First-principles data

At the PBEsol+DMFT level, InPd2Pt5 (I4/mmm) shows an electronic specific heat coefficient C_el/T of 19.496 mJ/(mol K²). At the PBEsol+DMFT level, CuHf2PdTi2 (Cmmm) (1 + 1 superlattice) shows an electronic specific heat coefficient C_el/T of 8.502 mJ/(mol K²). At the PBEsol+DMFT level, Ni2Ru3 (Immm) shows an electronic specific heat coefficient C_el/T of 24.110 mJ/(mol K²). According to PBEsol+DMFT, CHfMoN (Pmn2_1) has an electronic specific heat coefficient C_el/T of 6.220 mJ/(mol K²). According to PBEsol+DMFT, In3PbRu2 (Fmmm) has an electronic specific heat coefficient C_el/T of 8.448 mJ/(mol K²). According to PBEsol+DMFT, BCRu (Amm2) has an electronic specific heat coefficient C_el/T of 5.049 mJ/(mol K²). According to PBEsol+DMFT, CrMnV4 (P4/mmm) (-1.2% biaxial strain in the (100) plane) has an electronic specific heat coefficient C_el/T of 15.066 mJ/(mol K²). According to PBEsol+DMFT, Co2IrW (Cmcm) has an electronic specific heat coefficient C_el/T of 15.644 mJ/(mol K²). At the PBEsol+DMFT level, Zr3Nb3SiAs2 (P-62m) shows an electronic specific heat coefficient C_el/T of 31.860 mJ/(mol K²). At the PBEsol+DMFT level, Hf2S2Se4V (P3m1) shows an electronic specific heat coefficient C_el/T of 50.382 mJ/(mol K²). At the PBEsol+DMFT level, Co3PdPt2 (P3m1) shows an electronic specific heat coefficient C_el/T of 123.48 mJ/(mol K²). According to PBEsol+DMFT, AlV2 (I4/mmm) has an electronic specific heat coefficient C_el/T of 8.022 mJ/(mol K²). According to PBEsol+DMFT, GeMnMoTa (F-43m) has an electronic specific heat coefficient C_el/T of 25.308 mJ/(mol K²). According to PBEsol+DMFT, Mo3S7TeV (P3m1) has an electronic specific heat coefficient C_el/T of 12.44 mJ/(mol K²). According to PBEsol+DMFT, Co2SnZn (Fm-3m) (+2.4% biaxial strain in the (110) plane, other dimensions held) has an electronic specific heat coefficient C_el/T of 15.992 mJ/(mol K²). According to PBEsol+DMFT, L21 GaNi2Ti has an electronic specific heat coefficient C_el/T of 10.452 mJ/(mol K²).